At the HSE06 with spin–orbit coupling level, electron carriers in Ba$_2$CaS$_3$ (#164) shows a maximum power factor divided by relaxation time at room temperature of 10 ×10¹⁰ W/(m K² s), a maximum power factor divided by relaxation time at 600 K of 29 ×10¹⁰ W/(m K² s) and a maximum power factor divided by relaxation time at 900 K of 50 ×10¹⁰ W/(m K² s).

At the r2SCAN with spin–orbit coupling level, electron carriers in Rb$_2$PtAs$_2$ (#63) (remark: The undoped crystal's own electrons and holes change the coefficient by 10 μV/K or more up to 10¹⁹ per cm³ at 600 K and up to 10²⁰ at 900 K, and the second set's often at heavier doping and lower temperature too. Those values hang on the gap, and on giving electrons and holes the same relaxation time. r2SCAN usually makes a gap too narrow) shows a maximum power factor divided by relaxation time at room temperature of 29 ×10¹⁰ W/(m K² s), a maximum power factor divided by relaxation time at 600 K of 54 ×10¹⁰ W/(m K² s) and a maximum power factor divided by relaxation time at 900 K of 71 ×10¹⁰ W/(m K² s).

At the r2SCAN with spin–orbit coupling level, valence-band holes in InSbS$_4$ (#10) (remark: The undoped crystal's own electrons and holes change the coefficient by 10 μV/K or more up to 10¹⁸ per cm³ at 600 K and up to 10¹⁹ at 900 K, and the second set's often at heavier doping and lower temperature too. Those values, of which some even have their sign reversed, hang on the gap, and on giving electrons and holes the same relaxation time. r2SCAN usually makes a gap too narrow. HSE06 gives these bands a gap of 1.13 eV) shows a maximum power factor divided by relaxation time at room temperature of 8.4 ×10¹⁰ W/(m K² s), a maximum power factor divided by relaxation time at 600 K of 21 ×10¹⁰ W/(m K² s) and a maximum power factor divided by relaxation time at 900 K of 42 ×10¹⁰ W/(m K² s).

According to r2SCAN with spin–orbit coupling, holes in Cu2HgSiSe2S2 (C2) (remark: The undoped crystal's own electrons and holes change the coefficient by 10 μV/K or more up to 10¹⁸ per cm³ at 600 K and up to 10¹⁹ at 900 K, and the second set's often at heavier doping and lower temperature too. Those values, of which some even have their sign reversed, hang on the gap, and on giving electrons and holes the same relaxation time. r2SCAN usually makes a gap too narrow. HSE06 gives these bands a gap of 1.19 eV) has a peak relaxation-time-normalized power factor at room temperature with S at least 100 μV K⁻¹ in absolute value of 20 ×10¹⁰ W/(m K² s).

At the HSE06 with spin–orbit coupling level, electron carriers in Al$_2$GeTe (#122) shows a maximum power factor divided by relaxation time at room temperature of 9.4 ×10¹⁰ W/(m K² s), a maximum power factor divided by relaxation time at 600 K of 26 ×10¹⁰ W/(m K² s) and a maximum power factor divided by relaxation time at 900 K of 60 ×10¹⁰ W/(m K² s).

According to r2SCAN with spin–orbit coupling, electron carriers in ZnBeS$_2$ (#115) has a maximum power factor divided by relaxation time at room temperature of 8.4 ×10¹⁰ W/(m K² s), a maximum power factor divided by relaxation time at 600 K of 27 ×10¹⁰ W/(m K² s) and a maximum power factor divided by relaxation time at 900 K of 54 ×10¹⁰ W/(m K² s).

According to r2SCAN with spin–orbit coupling, electron carriers in CuGaTe$_2$ (copper gallium telluride) (#160) (remark: The undoped crystal's own electrons and holes change the coefficient by 10 μV/K or more up to 10²⁰ per cm³ at 300 K, up to 10²⁰ at 600 K and up to 10²¹ at 900 K, and the second set's often at heavier doping and lower temperature too. Those values hang on the overlap, and on giving electrons and holes the same relaxation time. r2SCAN can close a real gap. HSE06 gives these bands no gap) has a maximum power factor divided by relaxation time at room temperature of 10 ×10¹⁰ W/(m K² s), a maximum power factor divided by relaxation time at 600 K of 29 ×10¹⁰ W/(m K² s) and a maximum power factor divided by relaxation time at 900 K of 48 ×10¹⁰ W/(m K² s).

According to r2SCAN with spin–orbit coupling, holes in AuOF (R-3) (remark: The holes are so heavy that they may hop rather than move in bands, which the calculation assumes) has a maximum power factor divided by relaxation time at room temperature of 5.5 ×10¹⁰ W/(m K² s), a maximum power factor divided by relaxation time at 600 K of 5.4 ×10¹⁰ W/(m K² s) and a maximum power factor divided by relaxation time at 900 K of 4.9 ×10¹⁰ W/(m K² s).

According to r2SCAN with spin–orbit coupling, electron carriers in (H$_3$O)LiSO$_4$ (#33) has a maximum power factor divided by relaxation time at 600 K of 8.9 ×10¹⁰ W/(m K² s) and a maximum power factor divided by relaxation time at 900 K of 16 ×10¹⁰ W/(m K² s).

At the HSE06 with spin–orbit coupling level, electron carriers in X2-YSO (#15) shows a maximum power factor divided by relaxation time at room temperature of 3.0 ×10¹⁰ W/(m K² s), a maximum power factor divided by relaxation time at 600 K of 7.7 ×10¹⁰ W/(m K² s) and a maximum power factor divided by relaxation time at 900 K of 12 ×10¹⁰ W/(m K² s).

According to r2SCAN with spin–orbit coupling, holes in ReTe2 (P-1) (remark: The undoped crystal's own electrons and holes change the coefficient by 10 μV/K or more up to 10¹⁹ per cm³ at 600 K and up to 10²⁰ at 900 K, and the second set's often at heavier doping and lower temperature too. Those values hang on the gap, and on giving electrons and holes the same relaxation time. r2SCAN usually makes a gap too narrow. HSE06 gives these bands a gap of 0.81 eV) has a maximum power factor divided by relaxation time at room temperature of 10 ×10¹⁰ W/(m K² s), a maximum power factor divided by relaxation time at 600 K of 20 ×10¹⁰ W/(m K² s) and a maximum power factor divided by relaxation time at 900 K of 27 ×10¹⁰ W/(m K² s).

At the HSE06 with spin–orbit coupling level, electron carriers in InGa$_2$Sb$_3$ (#9) shows a maximum power factor divided by relaxation time at room temperature of 13 ×10¹⁰ W/(m K² s), a maximum power factor divided by relaxation time at 600 K of 34 ×10¹⁰ W/(m K² s) and a maximum power factor divided by relaxation time at 900 K of 57 ×10¹⁰ W/(m K² s).

At the r2SCAN with spin–orbit coupling level, valence-band holes in Sr$_3$Ga$_2$O$_6$ (#139) shows a maximum power factor divided by relaxation time at room temperature of 6.0 ×10¹⁰ W/(m K² s), a maximum power factor divided by relaxation time at 600 K of 19 ×10¹⁰ W/(m K² s) and a maximum power factor divided by relaxation time at 900 K of 36 ×10¹⁰ W/(m K² s).

According to r2SCAN with spin–orbit coupling, electron carriers in Ba$_2$BiNbO$_6$ (#148) has a maximum power factor divided by relaxation time at room temperature of 9.6 ×10¹⁰ W/(m K² s), a maximum power factor divided by relaxation time at 600 K of 28 ×10¹⁰ W/(m K² s) and a maximum power factor divided by relaxation time at 900 K of 43 ×10¹⁰ W/(m K² s).

At the r2SCAN with spin–orbit coupling level, electron carriers in Ag$_3$SnP$_7$ (#11) (remark: The undoped crystal's own electrons and holes change the coefficient by 10 μV/K or more up to 10¹⁹ per cm³ at 900 K, and the second set's often at heavier doping and lower temperature too. Those values hang on the gap, and on giving electrons and holes the same relaxation time. r2SCAN usually makes a gap too narrow. HSE06 gives these bands a gap of 1.09 eV) shows a peak relaxation-time-normalized power factor at room temperature with S at least 100 μV K⁻¹ in absolute value of 7.6 ×10¹⁰ W/(m K² s).

According to r2SCAN with spin–orbit coupling, valence-band holes in InSiP$_3$ (#62) (remark: The undoped crystal's own electrons and holes change the coefficient by 10 μV/K or more up to 10¹⁸ per cm³ at 300 K, up to 10¹⁹ at 600 K and up to 10²⁰ at 900 K, and the second set's often at heavier doping and lower temperature too. Those values, of which some even have their sign reversed, hang on the gap, and on giving electrons and holes the same relaxation time. r2SCAN usually makes a gap too narrow. HSE06 gives these bands a gap of 0.50 eV) has a maximum power factor divided by relaxation time at room temperature of 5.0 ×10¹⁰ W/(m K² s), a maximum power factor divided by relaxation time at 600 K of 13 ×10¹⁰ W/(m K² s) and a maximum power factor divided by relaxation time at 900 K of 20 ×10¹⁰ W/(m K² s).

According to r2SCAN with spin–orbit coupling, electron carriers in CuIn$_2$PSe$_2$ (#119) (remark: The undoped crystal's own electrons and holes change the coefficient by 10 μV/K or more up to 10¹⁸ per cm³ at 600 K and up to 10¹⁹ at 900 K, and the second set's often at heavier doping and lower temperature too. Those values hang on the gap, and on giving electrons and holes the same relaxation time. r2SCAN usually makes a gap too narrow) has a peak relaxation-time-normalized power factor at 600 K with S at least 100 μV K⁻¹ in absolute value of 2.1 ×10¹⁰ W/(m K² s) and a peak relaxation-time-normalized power factor at 900 K with S at least 100 μV K⁻¹ in absolute value of 4.2 ×10¹⁰ W/(m K² s).

At the HSE06 with spin–orbit coupling level, holes in Sr2BiScO6 (P21/c) shows a maximum power factor divided by relaxation time at room temperature of 31 ×10¹⁰ W/(m K² s).

At the HSE06 level, holes in Ba3Al3P5 (R-3c) shows a maximum power factor divided by relaxation time at room temperature of 7.1 ×10¹⁰ W/(m K² s), a maximum power factor divided by relaxation time at 600 K of 8.5 ×10¹⁰ W/(m K² s) and a maximum power factor divided by relaxation time at 900 K of 8.9 ×10¹⁰ W/(m K² s).

According to r2SCAN with spin–orbit coupling, electrons in BaSrOTe (P4/nmm) has a maximum power factor divided by relaxation time at room temperature of 3.3 ×10¹⁰ W/(m K² s), a maximum power factor divided by relaxation time at 600 K of 9.0 ×10¹⁰ W/(m K² s) and a maximum power factor divided by relaxation time at 900 K of 15 ×10¹⁰ W/(m K² s).

According to r2SCAN with spin–orbit coupling, holes in CaAgInF6 (P42nm) (remark: The holes are so heavy that they may hop rather than move in bands, which the calculation assumes) has a maximum power factor divided by relaxation time at room temperature of 21 ×10¹⁰ W/(m K² s), a maximum power factor divided by relaxation time at 600 K of 18 ×10¹⁰ W/(m K² s) and a maximum power factor divided by relaxation time at 900 K of 14 ×10¹⁰ W/(m K² s).

According to HSE06 with spin–orbit coupling, valence-band holes in Ti$_4$SnO$_{10}$ (#2) has a maximum power factor divided by relaxation time at room temperature of 5.1 ×10¹⁰ W/(m K² s), a maximum power factor divided by relaxation time at 600 K of 14 ×10¹⁰ W/(m K² s) and a maximum power factor divided by relaxation time at 900 K of 23 ×10¹⁰ W/(m K² s).

At the r2SCAN with spin–orbit coupling level, electron carriers in chalcopyrite lithium indium telluride shows a peak relaxation-time-normalized power factor at room temperature with S at least 100 μV K⁻¹ in absolute value of 7.1 ×10¹⁰ W/(m K² s).

According to HSE06 with spin–orbit coupling, electrons in ScRhF6 (R-3) has a maximum power factor divided by relaxation time at room temperature of 37 ×10¹⁰ W/(m K² s), a maximum power factor divided by relaxation time at 600 K of 57 ×10¹⁰ W/(m K² s) and a maximum power factor divided by relaxation time at 900 K of 63 ×10¹⁰ W/(m K² s).